Simulation summary

Crystal; Space group; Method; Result
Ba(BF₄)₂; C2/m, #12; r²SCAN; "unit cell volume (Z = 2) 277.2 Å³; volume per atom 12.60 Å³"
Ba₂As; Fm3̄m, #225; HSE06; unit cell volume (Z = 4) 481.7 Å³
CaLaCd₄; Imm2, #44; r²SCAN; "unit cell volume 322.2 Å³; number of formula units Z 2; volume per atom 26.85 Å³"
KCuZn₁₂; Fm3̄c, #226; r²SCAN; "unit cell volume 1768 Å³; number of atoms in the cell 112; volume per atom 15.79 Å³"
CaMoO₄; P2₁/c, #14; LDA; unit cell volume (Z = 4) 783.0 Å³
Hf₃SnN; Cmcm, #63; PBEsol; "unit cell volume (Z = 4) 345.4 Å³; volume per atom 17.27 Å³"
infinite-layer CaCuO₂; -; PET-OMat-S (machine-learned potential); unit cell volume (4 atoms) 48.03 Å³
rock-salt LuS; Fm-3m; PBE; "unit cell volume (Z = 4) 156.0 Å³; volume per atom 19.51 Å³"
Sc₄GaB₃O₁₂; P1̄, #2; MACE-MPA-0 (machine-learned potential); unit cell volume (20 atoms) 246.9 Å³
CaPd₂Au₃; P6/mmm, #191; r²SCAN; "unit cell volume 117.2 Å³; number of formula units Z 1"
SrRu2As2; I4/mmm; r²SCAN; unit cell volume (10 atoms) 198.6 Å³
SnGeSi₂O₈; P3, #143; MACE-MPA-0+D3(BJ) (machine-learned potential); "unit cell volume 219.4 Å³; number of formula units Z 1; volume per atom 18.29 Å³"
VMnGa; I4mm, #107; r²SCAN; unit cell volume (Z = 2) 74.99 Å³
PtPdGeSi; Pmn2₁, #31; PBE; "unit cell volume (8 atoms) 128.0 Å³; volume per atom 16.00 Å³"
NaMgAs; P4/nmm, #129; CAM-B3LYP; "unit cell volume (Z = 2) 134.1 Å³; volume per atom 22.35 Å³"
Ba2Ag6SnPb; Amm2; HSEsol; "unit cell volume 514.0 Å³; number of atoms in the cell 20"